{"formula": "As3 Bi1 Ga4", "sg": "Amm2", "xc": "GFN1-xTB (tight binding)", "unit-cell volume [Å³]": 438.3, "number of formula units Z": 2}
{"formula": "Rb4 Se14 Zr3", "sg": "C2/c", "xc": "r2SCAN+rVV10", "conventional cell volume (84 atoms) [Å³]": 2514, "volume per atom [Å³]": 29.93}
{"formula": "Al1 Co1 Ni1 Pt1", "sg": "R3m", "xc": "EAM (force field)", "remark": "doubtful: it relaxed to a cell whose proportions differ from the given one's by over 8%", "unit cell volume (hexagonal axes) [Å³]": 157.8, "number of formula units Z": 3}
{"formula": "Ge1 I6 Rb1 Sb1", "sg": "P312", "xc": "r2SCAN+SOC", "volume of the conventional unit cell (9 atoms) [Å³]": 424.1, "volume per atom [Å³]": 47.13}